With DFT (PBEsol), we obtain for NiPtRu6 (space group P4/nmm, no. 129) a volume of the unit cell (Z = 2) of 211.5 Å³.

With r2SCAN meta-GGA, we obtain for CsVN2 (space group Fd-3m) a volume of the unit cell of 575.4 Å³ and a number of atoms in the cell of 32.

With SevenNet-l3i5 (machine-learned potential), we obtain for RuCo (space group P3m1, no. 156) a volume of the conventional unit cell (Z = 8) of 201.2 Å³.

With HSE06 hybrid DFT, we obtain for V2Ag5Au3 (space group Amm2, no. 38) a volume of the unit cell (Z = 2) of 351.5 Å³ and a volume per atom of 17.58 Å³.

With r²SCAN+rVV10, we obtain for InTaO3 (space group R-3, no. 148) a cell volume (hexagonal axes) of 505.5 Å³, a number of atoms in the cell of 30 and a volume per atom of 16.85 Å³.

With r2SCAN meta-GGA, we obtain for Sc2PdGa (space group P4/mmm, no. 123) a unit-cell volume of 73.28 Å³, a number of formula units Z of 1 and a volume per atom of 18.32 Å³.

Calculations on layered LiCoO2 (space group R-3m) with revPBE yield a unit cell volume (hexagonal axes) of 101.3 Å³ and a number of atoms in the cell of 12.

Calculations on CdGeCS (space group Pmm2, no. 25) with r2SCAN meta-GGA yield a volume of the unit cell of 71.34 Å³, a number of formula units Z of 1 and a volume per atom of 17.83 Å³.

With PET-OMAD-S+D3(BJ) (machine-learned potential), we obtain for AsScSeTe2 (space group R3m, no. 160) a cell volume V (hexagonal axes) of 363.0 Å³, a number of formula units Z of 3 and a volume per atom of 24.20 Å³.

With SevenNet-l3i5 (machine-learned potential), we obtain for Cd8S2Te5Se (space group P1) a volume of the conventional unit cell (16 atoms) of 525.0 Å³.

Calculations on Ho3Co2Ge4 (space group C2/m, no. 12) with r2SCAN meta-GGA yield a unit cell volume of 331.0 Å³ and a number of formula units Z of 2.

Calculations on Pb4SSe2Te (space group I-42m) with PET-MAD-S 1.6 (machine-learned potential) yield a volume of the conventional unit cell of 646.2 Å³, a number of formula units Z of 2 and a volume per atom of 40.39 Å³.